DFT results

We ran DFT-r2SCAN on Cu6 Ni5 Zn1 (No. 65) and found that its energy above hull is 88 meV/atom, its cohesive energy is 3.96 eV/atom, its states at Fermi level is 0.37 per eV per atom, its unenhanced Sommerfeld coefficient is 10.6 mJ/(mol K²) and its density is 9.23 g/cm³. When Al2 Au1 Ru1 (No. 123) is calculated with DFT-r2SCAN, the energy above hull is 14 meV/atom, the cohesive energy is 4.84 eV/atom, the states at Fermi level is 0.26 per eV per atom, the unenhanced Sommerfeld coefficient is 2.48 mJ/(mol K²), the density is 10.16 g/cm³ and the formation energy with spin-orbit coupling is -0.629 eV/atom.